{"compound": "CdGa4Sb4Se", "space_group": "R3m, No. 160", "system": "N substituting for Se, in the growth limit that most favours this defect", "method": "r2SCAN+rVV10 with HSE06 band edges", "formation energy at the VBM for charge state 0 [eV]": 1.95, "formation energy at the VBM for charge state -1 [eV]": 1.97}
{"compound": "CuSe3ThTl", "space_group": "Cmcm, No. 63", "system": "Sm substituting for Th, in the growth limit that most favours this defect", "method": "r2SCAN+rVV10 with HSE06 band edges", "formation energy at the VBM for charge state 0 [eV]": 0.79, "formation energy at the VBM for charge state -1 [eV]": 0.82}
{"compound": "baddeleyite-type HfO2", "system": "Se substituting for O, 4e site, x = 0.43, y = 0.17, z = 0.66, in the growth limit that most favours the defect", "method": "r2SCAN with HSE06 band edges", "remark": "further charges may be stable", "formation energy at the VBM for charge state -2 [eV]": 14.30}
{"compound": "wakefieldite (O4VY)", "system": "Zr substituting for Y, in the growth limit that most favours this defect", "method": "r2SCAN with HSE06 band edges", "remark": "further charges may be stable", "formation energy at the VBM for charge state +1 [eV]": -3.06, "formation energy at the VBM for charge state 0 [eV]": 0.57}
{"compound": "CuNiS3Sb", "space_group": "P212121, No. 19", "system": "Ni monovacancy, in the growth limit that most favours this defect", "method": "r2SCAN with HSE06 band edges", "formation energy at the VBM for charge state +2 [eV]": 1.85, "formation energy at the VBM for charge state -1 [eV]": 2.42, "formation energy at the VBM for charge state -2 [eV]": 2.64}
{"compound": "GeMg2N4Si", "space_group": "Pmn21, No. 31", "system": "Si monovacancy, in the growth limit that most favours this defect", "method": "r2SCAN with HSE06 band edges", "remark": "further charges may be stable", "formation energy at the VBM for charge state +4 [eV]": 3.71, "formation energy at the VBM for charge state +3 [eV]": 3.75, "formation energy at the VBM for charge state +2 [eV]": 4.08, "formation energy at the VBM for charge state +1 [eV]": 5.27, "formation energy at the VBM for charge state 0 [eV]": 7.11, "formation energy at the VBM for charge state -1 [eV]": 9.42}
{"compound": "bridgmanite (MgO3Si)", "space_group": "Pnma, No. 62", "system": "Al substituting for Mg, in the growth limit that most favours this defect", "method": "r2SCAN with HSE06 band edges", "remark": "further charges may be stable", "formation energy at the VBM for charge state +1 [eV]": -3.30, "formation energy at the VBM for charge state -1 [eV]": 12.40}
{"compound": "CrVO4-type InPO4", "space_group": "Cmcm", "system": "O vacancy, site 8f at 0 0.25 0.06, in the growth that favours it most", "method": "r2SCAN with HSE06 band edges", "remark": "further charges may be stable", "formation energy at the VBM for charge state +2 [eV]": -2.21, "formation energy at the VBM for charge state +1 [eV]": -0.71, "formation energy at the VBM for charge state 0 [eV]": 1.06}